K2PtC2 (P-3m1, #164)
functional: PET-OMat-S (machine-learned potential)
unit cell volume: 122.9 Å³
number of formula units Z: 1

Ti2SO3 (Amm2, #38)
functional: DFT-PBEsol
unit-cell volume (Z = 2): 145.2 Å³

Ta2VSi6 (C222, #21)
functional: DFT-r2SCAN
cell volume: 249.1 Å³
number of formula units Z: 2

tetragonal sodium metaniobate (P4/mbm, #127)
functional: DFT-PBEsol
cell volume V: 118.6 Å³
number of formula units Z: 2

ordered Hf0.5Zr0.5O2 (P21, #4)
functional: DFT-r2SCAN
volume of the conventional unit cell: 140.0 Å³
number of atoms in the cell: 12

TiTa2VC4 (I4/mmm, #139)
functional: DFT-r2SCAN
unit cell volume (Z = 2): 167.4 Å³
volume per atom: 10.46 Å³

In3PAs2 (Imm2)
functional: DFT-r2SCAN
cell volume (Z = 2): 330.5 Å³
volume per atom: 27.54 Å³

Al2AsSbO8 (Cmmm, #65)
functional: DFT (LDA)
conventional cell volume: 225.2 Å³
number of formula units Z: 2
volume per atom: 9.381 Å³

ordered Ga0.75Al0.25Sb (R3m, #160)
functional: DFT-PBE
unit cell volume (hexagonal axes, 24 atoms): 732.1 Å³
volume per atom: 30.51 Å³

SrCaMg8Ge6 (I4/mmm)
functional: MACE-MPA-0 (machine-learned potential)
volume of the conventional unit cell: 721.8 Å³
number of atoms in the cell: 32
volume per atom: 22.55 Å³

Hg2AsP2Br (C2/c, #15)
functional: r2SCAN+rVV10
unit cell volume (Z = 4): 567.8 Å³

Sc3InAl2N6 (Pmmm, #47)
functional: DFT-HSE06
unit cell volume (Z = 1): 127.4 Å³

Ni2FeInMo2O8 (Pmma)
functional: r2SCAN+U
cell volume V (Z = 2): 325.4 Å³

Cs2TiBr5I (I4mm)
functional: PET-MAD-S 1.6 (machine-learned potential)
cell volume: 655.1 Å³
number of formula units Z: 2
volume per atom: 36.40 Å³

Ni4CdSb (C2/m, #12)
functional: DFT-r2SCAN
unit-cell volume: 160.8 Å³
number of formula units Z: 2

VIr (C2/m, #12)
functional: DFT (LDA)
volume of the conventional unit cell (4 atoms): 52.74 Å³
volume per atom: 13.18 Å³

CdTeO3 (cadmium tellurite) (Pbca, #61)
functional: DFT-r2SCAN
unit-cell volume: 1208 Å³
number of atoms in the cell: 80

CsZn4SbO7 (P63mc)
functional: r2SCAN+rVV10
volume of the unit cell (Z = 2): 329.7 Å³

TbAgAs2 (Pnma, #62)
functional: r2SCAN+rVV10
unit cell volume (16 atoms): 325.3 Å³

Pd6In3Tl2Ga (Cmmm, #65)
functional: SOGGA11
unit cell volume: 441.3 Å³
number of formula units Z: 2

ordered ZnSe0.8S0.2 (R3m, #160)
functional: r2SCAN+rVV10
unit-cell volume (hexagonal axes): 655.5 Å³
number of atoms in the cell: 30

ZnSiN2 (P3m1)
functional: optB88-vdW
volume of the unit cell: 43.14 Å³
number of atoms in the cell: 4

Ge3C (P-6m2, #187)
functional: DFT-PBE
cell volume (Z = 2): 144.4 Å³

RbY2F7 (Cmmm, #65)
functional: DFT-r2SCAN
volume of the conventional unit cell (20 atoms): 344.6 Å³
volume per atom: 17.23 Å³